## cubic Li16Cu5Al11 in #217
r2SCAN results
net magnetic moment: 0.00 μB per formula unit

## monoclinic manganese chloride (MnCl2) in #12
LDA results
net moment per formula unit: 0.00 μB

## rhombohedral MgGe4Se5 in #166
r²SCAN+rVV10 results
magnetic moment: 0.00 μB/formula unit

## cubic CuV2Te4 in #227
r²SCAN+rVV10 results
net magnetic moment: 3.63 μB/formula unit

## V4MnRu in Cmmm
r2SCAN results
magnetic moment per formula unit: 0.00 μB

## trigonal CdGe11Te12 in #156
r²SCAN+D4 results
magnetic moment per formula unit: 0.00 μB

## hexagonal Hf2Co12P7 in #174
r2SCAN results
magnetic moment: 7.23 μB/formula unit

## orthorhombic Rb2CdIn4As in #59
PBEsol results
net magnetic moment: 0.00 μB per formula unit

## rhombohedral thallium indium ditelluride (TlInTe2) in #160
r²SCAN+rVV10 results
magnetic moment per formula unit: 0.00 μB

## Ni4TaNb4Sb3O24 in Cmm2
r²SCAN+U results
magnetic moment per formula unit: 0.00 μB

## Hf4SiB7 in P-6m2
r2SCAN results
net moment: 0.00 μB/formula unit

## orthorhombic Cu3NbPdS4 in #23
r²SCAN+rVV10 results
net magnetic moment: 0.00 μB per formula unit

## rhombohedral SrBiFeSnO6 in #146
B1WC results
remark: not the ground state
total spin moment per formula unit: 5.0 μB

## monoclinic Ca2RuPtO6 in #12
mBEEF results
remark: other calculations of this phase find no net moment
total spin moment: 2.0 μB per formula unit

## LaRu4B4 in P42/n
r2SCAN results
total magnetic moment: 0.00 μB/formula unit

## trigonal GdTi2Ni3Sn3 in #156
r2SCAN results
total magnetic moment: 0.00 μB/formula unit